Calculated properties

MgZn2InO4 [I-42m] was studied in r²SCAN, where its unit-cell volume equals 209.6 Å³, its number of atoms in the cell equals 16 and its volume per atom equals 13.10 Å³.
InCuFe$_6$H$_2$ [Fm$\bar{3}$m, No. 225] was studied in r²SCAN, where its conventional cell volume (Z = 4) equals 423.2 Å³.
Pd$_3$P$_2$S$_8$ (palladium thiophosphate) [P$\bar{3}$m1, No. 164] was studied in B3LYP, where its cell volume V equals 384.3 Å³, its number of formula units Z equals 1 and its volume per atom equals 29.56 Å³.
Within RPBE, RuRh [R-3m] is found to have a unit cell volume (hexagonal axes) of 85.05 Å³, a number of formula units Z of 3 and a volume per atom of 14.18 Å³.